Calculated properties

Q: What does DFT-r2SCAN give for MnSe$_6$Ti$_3$ [No. 148]?
A: The shear modulus is 37 GPa and the modulus of elasticity is 89 GPa.

Q: What does DFT-r2SCAN give for SbAsS3 [P-1]?
A: The shear modulus is 5 GPa and the modulus of elasticity is 14 GPa.

Q: What does DFT-r2SCAN give for CS$_2$Y$_3$ [No. 71]?
A: The shear modulus is 74.1 GPa, the modulus of elasticity is 180 GPa, the transverse contraction ratio is 0.21, the calculated density is 4.80 g/cm^3, the bulk modulus is 104 GPa and the A^U is 0.30.

Q: What does DFT-r2SCAN give for V2SiO5 [P-1]?
A: The shear modulus is 86 GPa and the modulus of elasticity is 219 GPa.

Q: What does DFT-r2SCAN give for L10 iron palladium?
A: The shear modulus is 73 GPa and the modulus of elasticity is 193 GPa.

Q: What does DFT-PBEsol give for As$_2$Rh$_2$Tl [No. 139]?
A: The shear modulus is 27 GPa and the modulus of elasticity is 70 GPa.

Task: estimate the r2SCAN+U result for BiFeMg$_2$O$_6$ [No. 146].
Answer: shear modulus 85.0 GPa, modulus of elasticity 217 GPa, transverse contraction ratio 0.27, calculated density 6.11 g/cm^3, bulk modulus 160 GPa and A^U 0.05

Task: estimate the DFT-r2SCAN result for FeRuSi$_2$Y$_2$ [No. 115].
Answer: shear modulus 54.9 GPa, modulus of elasticity 140 GPa, transverse contraction ratio 0.27, calculated density 5.83 g/cm^3, bulk modulus 101 GPa and A^U 0.87

Q: What does DFT-r2SCAN give for C$_4$HgN$_4$S$_4$Zn [No. 82]?
A: The shear modulus is 4.4 GPa, the modulus of elasticity is 11.3 GPa, the transverse contraction ratio is 0.29, the calculated density is 2.91 g/cm^3, the bulk modulus is 6.2 GPa and the A^U is 3.5.

Task: estimate the r2SCAN+rVV10 result for Ba4GeP4 [P-43n].
Answer: shear modulus 23.2 GPa, modulus of elasticity 59.4 GPa, transverse contraction ratio 0.28, calculated density 4.41 g/cm^3, bulk modulus 44.8 GPa and A^U 0.42

Task: estimate the r2SCAN+rVV10 result for aluminum monoselenide [No. 160].
Answer: shear modulus 19.0 GPa, modulus of elasticity 47.2 GPa, transverse contraction ratio 0.24, calculated density 3.52 g/cm^3, bulk modulus 25.4 GPa and A^U 3.5

Q: What does r2SCAN+U give for MgTi2O4 [I41/a]?
A: The shear modulus is 66 GPa and the modulus of elasticity is 174 GPa.